Calculated properties

## scandium trialuminide (P6_3/mmc)
r2SCAN results
worst-axis resistivity scaling figure of merit ρ0 × λ: 13.1 ×10⁻¹⁶ Ω m²

## CuGa2Y (R-3m)
r2SCAN results
worst-axis resistivity scaling figure of merit ρ0 × λ: 17.0 ×10⁻¹⁶ Ω m²

## Ag5In2Sr (Immm)
r2SCAN results
worst-axis resistivity scaling figure of merit ρ0 × λ: 17.6 ×10⁻¹⁶ Ω m²

## AgAuSe2 (P2_1/c)
r2SCAN results
worst-axis resistivity scaling figure of merit ρ0 × λ: 122 ×10⁻¹⁶ Ω m²

## Ta4GaC2P (P-6m2)
r2SCAN results
worst-axis resistivity scaling figure of merit ρ0 × λ: 34.7 ×10⁻¹⁶ Ω m²

## Al2ScZr3 (Pnma)
r2SCAN results
worst-axis resistivity scaling figure of merit ρ0 × λ: 52.7 ×10⁻¹⁶ Ω m²

## NbVC (P3m1)
r2SCAN results
worst-axis resistivity scaling figure of merit ρ0 × λ: 25.6 ×10⁻¹⁶ Ω m²

## CSc6Se3 (P2_1/c)
r2SCAN results
worst-axis resistivity scaling figure of merit ρ0 × λ: 42.2 ×10⁻¹⁶ Ω m²

## La8Ir3PtAu4 (R-3m)
r2SCAN results
worst-axis resistivity scaling figure of merit ρ0 × λ: 24.3 ×10⁻¹⁶ Ω m²

## InPSr3 (C2/m)
r2SCAN+rVV10 results
worst-axis resistivity scaling figure of merit ρ0 × λ: 499 ×10⁻¹⁶ Ω m²

## MgSc4Zr (C2/m)
r2SCAN results
worst-axis resistivity scaling figure of merit ρ0 × λ: 34.1 ×10⁻¹⁶ Ω m²

## HfPt2Ru (P4/mmm)
r2SCAN results
worst-axis resistivity scaling figure of merit ρ0 × λ: 12.3 ×10⁻¹⁶ Ω m²